Computed values

PW91 gives YGaN$_{2}$ in P$\bar{4}$m2 a calculated direct band gap of 1.659 eV.